r²SCAN+rVV10 predicts that amorphous GeTeSeS (atomic ratio Ge:Te:Se:S = 32:24:25:19) (remark: a learned potential made the glass) has a harmonic heat capacity (100 K) of 0.207 J/(g K), a harmonic heat capacity (150 K) of 0.250 J/(g K), a harmonic heat capacity (200 K) of 0.272 J/(g K), a harmonic heat capacity (250 K) of 0.285 J/(g K), a harmonic heat capacity (300 K) of 0.293 J/(g K) and a harmonic heat capacity (400 K) of 0.301 J/(g K).

r²SCAN+rVV10 gives Ba2Ca2BiSbN in #107 an interband ε2 (0.5 eV) of 24, an interband ε2 (0.75 eV) of 5.9, an interband ε2 (1 eV) of 4.7, an interband ε2 (1.25 eV) of 4.0, an interband ε2 (1.5 eV) of 1.4 and an interband ε2 (2 eV) of 1.1.

rev-vdW-DF2 gives In2Ga4Te5Se in Cm (+1.5% biaxial strain in the (010) plane) an energy relative to the unstrained cell of 1.773 meV/atom and a mean in-plane stress, positive in tension of 0.649 GPa.

r²SCAN predicts that TlCuCd3Zn7Co2S13 in #8 has a density of 4.75 g/cm³, an energy above competing phases of 45 meV/atom and a cohesive energy of 3.25 eV/atom.

r²SCAN+rVV10 gives SrMg2BiSb in #156 a rms displacement along one axis at 0 K (Sr) of 0.046 Å, a rms displacement along one axis at 0 K (Mg) of 0.061 Å, a rms displacement along one axis at 0 K (Bi) of 0.036 Å and a rms displacement along one axis at 0 K (Sb) of 0.040 Å.

HSE06 predicts that Cr interstitial migration in diamond-cubic C (q = 0) (remark: At the highest saddle the closed shell isn't the lowest electronic state; In earlier runs, with structures that HSE06 relaxed itself, its barrier was 2.75 eV, so r2SCAN's may not suit this or the later methods) has a migration barrier (in all three dimensions) of 3.15 eV.

r²SCAN+rVV10 predicts that Pmmn RuB2(001) on Pbca ZnAs(001) has a shortest distance across of 2.07 Å and an interface dipole of -0.70 eV.

r²SCAN gives the (11-20) facet of TlSbTeO6 in #149 (7.9 Å film) a surface energy of 0.89 J/m².

HSE06 with spin–orbit coupling gives the Si/Si1−xGex (x = 0.0625) heterojunction, pseudomorphic on Ge(001) an electron barrier from the first layer into the second of 0.0451 eV, a hole barrier from the first layer into the second of -0.0453 eV, a computed first layer's gap of 0.469 eV and a computed second layer's gap of 0.468 eV.

r²SCAN shifted to the HSE06 gap predicts that Ba5V2O4S8 in #64 has a computed onset above band gap of 0.16 eV, an onset of direct absorption at 10 per μm of 2.87 eV, a direct absorption at 589 nm of 0.00 per μm and an efficiency of an ideal solar cell 0.5 μm thick by direct absorption of 15.5 %.

r²SCAN predicts that Mg8RhGa2 in #12 has a shear modulus of 30.5 GPa, a Young's modulus of 76.7 GPa, a Poisson ratio of 0.26, a density of 3.40 g/cm³, a hydrostatic bulk modulus of 52.8 GPa and a universal anisotropy index of 0.81.

r²SCAN gives BaY2PdO5 in #127 a specific heat at 300 K of 0.382 J/(g K).

HSE06 gives a N vacancy adjacent to H in an interstitial position (V_{N}–H_{i}) in beta-Si3N4 (remark: shallow levels aren't counted) a highest stable charge of 2 e and a lowest stable charge of -3 e.

r²SCAN+U gives MgMnAsO6 in #163 a log moment slope with log volume of 0.43 and a hydrostatic bulk modulus of 139 GPa.

HSE06 predicts that Al4CO4 in #36 (+2.25% shear strain between [010] and [100]) has a mean distance to the nearest neighbour of 1.799 Å, a shortest distance from Al to its first shell of neighbours of 1.749 Å and a longest distance from Al to its first shell of neighbours of 1.955 Å.

HSE06 gives Cs2SrVCl6 in #225 a computed least direct gap of 4.31 eV.

r²SCAN+rVV10 gives the LiYF4(112) (scheelite structure)/CuZn(110) interface (remark: this method failed a lab check: a work of adhesion's change between two substrates) a work of separation of 0.39 J/m², a work of adhesion (at most twice the metal's surface energy) of 0.39 J/m² and a contact angle of 139 degrees.

OFR2 predicts that ScInPbCl6 in P312 has an energy of formation of -1.63 eV per atom.

r²SCAN gives the 121Sb Mössbauer spectrum of Bi3AlSb2O11 in #7 a mean isomer shift against InSb of 8.07 mm/s.

r²SCAN gives a neutral O vacancy (V_{O}) in Mg5CdO6 in #12 (site 8j at 0.24 0.18 0.24, O-rich) a unrelaxed formation energy of 6.46 eV and a change of net moment of 0.0 μB.

r²SCAN gives Au2Zn2Al in #59 a volume of 17.3 Å³ per atom.

r²SCAN predicts that Hf3Ru3GeAs2 in #189 has a plasma frequency of 3.53 eV, a rms Fermi velocity of 4.21 ×10⁵ m/s, a resistivity times mean free path of 17.2 ×10⁻¹⁶ Ω m², a lowest plasma frequency of 2.46 eV, a highest plasma frequency of 5.02 eV and a resistivity times mean free path along best axis of 8.75 ×10⁻¹⁶ Ω m².

r²SCAN predicts that LaRuPtGa2 in #129 has a mean Bader charge (La) of 1.59 e, a mean Bader charge (Ru) of -0.84 e, a mean Bader charge (Pt) of -1.41 e and a mean Bader charge (Ga) of 0.33 e.

HSE06 with spin–orbit coupling gives electron transport in Ba3Y4O9 in #155 a Seebeck coefficient at 600 K (doping 1e+18 per cm³) of -598 μV/K, a Seebeck coefficient at 600 K (doping 1e+19 per cm³) of -403 μV/K, a Seebeck coefficient at 600 K (doping 1e+20 per cm³) of -228 μV/K and a Seebeck coefficient at 600 K (doping 1e+21 per cm³) of -108 μV/K.

r²SCAN predicts that Ni2Pt3Ag in #164 has a unscreened plasma energy of free electrons of 6.79 eV, a least unscreened plasma energy over polarisations of 4.98 eV, a lowest plasmon of 23.51 eV, a plasmonic quality −ε1/ε2 at 633 nm of 0.71, a sunlight absorbed by an opaque piece of 28 % and a daylight through a 10 nm film of 23 %.

r²SCAN+rVV10 predicts that C12H15ClFN in #4 has a field gradient Vzz (N) of 3.15 ×10²¹ V/m², a field gradient's asymmetry (N) of 0.79, a quadrupole coupling size (N) of 1.56 MHz, a highest NQR line (N) of 1.47 MHz, a field gradient Vzz (Cl) of -2.42 ×10²¹ V/m² and a field gradient's asymmetry (Cl) of 0.17.

r²SCAN with spin–orbit coupling gives electron transport in Al2GeS in #122 a highest power factor over relaxation time (with a coefficient of at least 100 microvolt per K, 300 K) of 5.0 ×10¹⁰ W/(m K² s) and a highest power factor over relaxation time (with a coefficient of at least 100 microvolt per K, 600 K) of 18 ×10¹⁰ W/(m K² s).

G0W0 from r²SCAN predicts that Na2SiO3 in #36 has a computed band gap by G0W0 of 7.58 eV.

r²SCAN gives V3Fe2Ga2 in #166 an energy of formation of -0.16 eV per atom.

r²SCAN gives Sn3Si3N8 in #166 a lowest optical phonon at the zone centre (negative if imaginary) of 170.7 cm⁻¹.

AFQMC gives Br in #14 a cohesive energy of 1.356 eV/atom. When Br2 (solid, Cmce) is measured, the cohesive energy is 1.21 eV per atom (heat of atomization at melting point).

r²SCAN predicts that Sc4Rh3Pt in #166 has a plasma frequency of 5.34 eV, a rms Fermi velocity of 5.79 ×10⁵ m/s, a resistivity times mean free path of 10.9 ×10⁻¹⁶ Ω m², a lowest plasma frequency of 5.31 eV, a highest plasma frequency of 5.36 eV and a resistivity times mean free path along best axis of 10.9 ×10⁻¹⁶ Ω m².